{"formula": "hexagonal Sc2CI", "sg": "No. 194", "xc": "r²SCAN", "net moment [μB/formula unit]": 0.00}
{"formula": "tetragonal Ag2CuRu", "sg": "No. 119", "xc": "WC", "remark": "another spin order may be lower", "net moment [μB/formula unit]": 1.58}
{"formula": "rhombohedral FeMn2SnO6", "sg": "No. 146", "xc": "PBE", "remark": "not the ground state; doubtful", "net moment [μB/formula unit]": 12.02}
{"formula": "Co2NiB2", "sg": "Cmmm", "xc": "r²SCAN", "net moment [μB/formula unit]": 1.83}
{"formula": "trigonal TlAgSe2", "sg": "No. 162", "xc": "r²SCAN+rVV10", "net moment [μB/formula unit]": 0.00}
{"formula": "cubic Al4SiS8", "sg": "No. 216", "xc": "r²SCAN+rVV10", "net moment [μB/formula unit]": 0.00}
{"formula": "tetragonal SrAg2Au", "sg": "No. 139", "xc": "r²SCAN", "net moment [μB/formula unit]": 0.00}
{"formula": "hexagonal Ba2(NO3)(OH)3", "sg": "No. 189", "xc": "r²SCAN+rVV10", "net moment [μB/formula unit]": 0.00}